According to r²SCAN, orthorhombic Y2Fe2In (Cmmm) has a magnetic moment of 4.0 μB per formula unit.
At the r²SCAN-L level, cubic CoV (Pm-3m) shows a total spin moment per formula unit of 1.96 μB.
According to r²SCAN, monoclinic Sc2Ge2O7 (P21/c) has a total magnetic moment of 0.00 μB/formula unit.
According to r²SCAN, monoclinic La5Pt2O12 (C2/m) (remark: the magnetic order is undecided) has a M_tot per f.u. of 1.00 μB.
At the LDA level, tetragonal La3FeAl2O9 (P4/mmm) (remark: another spin order may be lower) shows a net magnetic moment of 2.45 μB per formula unit.
At the optB86b-vdW level, NbI2 (I-4m2) shows a net moment of 0.00 μB/formula unit.
At the LDA level, orthorhombic BaEu2ZnO5 (Pnma) shows a total magnetic moment of 12.00 μB/formula unit.
According to r²SCAN, monoclinic NaCaCrVO4 (P2/m) has a net moment of 0.00 μB/formula unit.
At the r²SCAN+rVV10 level, zinc blende BSb shows a total spin moment of 0.00 μB per formula unit.
According to r²SCAN, trigonal CeCuSbH (P3m1) has a total magnetic moment per formula unit of 0.00 μB.
According to r²SCAN0, tetragonal Cs2MnCl5Br (I4mm) (remark: another spin order may be lower) has a magnetic moment of 3.00 μB per formula unit.
According to PBEsol+SOC, Cu3Au-type Ni3In has a total spin moment per formula unit of 0.67 μB.
According to LDA, rhombohedral La4Yb (R-3m) has a total spin moment of 0.00 μB per formula unit.
At the r²SCAN+rVV10 level, monoclinic Rb2AuNbS4 (P21/m) shows a magnetic moment of 0.00 μB/formula unit.
At the vdW-DF-C09 level, CoAu2AgSn4 (P2/m) shows a net magnetic moment of 0.01 μB per formula unit.
At the LDA level, monoclinic Zr3MoVRuSi3 (Pm) shows a total magnetic moment per formula unit of 0.00 μB.